{"compound": "K2VBr6", "space_group": "C2/m", "system": "(001) facet, film thickness 11.8 Å", "method": "TASK", "magnetic moment [Bohr magnetons per atom]": 0.11}
{"compound": "VNiGa", "space_group": "I4mm", "method": "r²SCAN", "gallium 4p occupation number per atom": 2.5, "EF-referenced center of mass of the occupied Ga 4p partial DOS [eV]": -4.24}